[optPBE-vdW] TiTa3C2P2 (No. 156): conventional cell volume (8 atoms) = 108.1 Å³
[LDA] Sc3Pd2Ag (No. 123): conventional cell volume (6 atoms) = 105.0 Å³, volume per atom = 17.50 Å³
[PET-MAD-S 1.6 (machine-learned potential)] Sr4Ca6PdIr3 (No. 1): conventional cell volume (Z = 1) = 419.6 Å³
[LDA] Nb4CN3 (No. 187): conventional cell volume (Z = 1) = 85.26 Å³